Computed values

| formula | method | remark | formation energy [eV/atom] |
|---|---|---|---|
| a-Si0.7La0.3O1.85 | r²SCAN | a learned potential made the glass | -3.160 |
| amorphous silicon lanthanum oxynitride (Si0.74La0.26O1.431N0.293) | r²SCAN | a learned potential made the glass | -2.777 |
| a-Se0.66Ge0.34 | r2SCAN+D3 | a learned potential made the glass | -0.182 |
| a-Te0.55As0.31Sb0.14 | r2SCAN+D3 | a learned potential made the glass | 0.075 |
| a-Sr0.5Si0.3Al0.2O1.4 | r²SCAN | a learned potential made the glass | -3.181 |
| amorphous silicon yttrium aluminum titanium oxynitride (Si0.45Y0.29Al0.21Ti0.05O1.065N0.457) | r²SCAN | a learned potential made the glass | -2.635 |
| amorphous 90.3SiO2-7.2TiO2-2.6Y2O3 (mol%) | r²SCAN | a learned potential made the glass | -2.972 |
| amorphous Si46Al37Y17 oxynitride with 7% N | r²SCAN | a learned potential made the glass | -2.999 |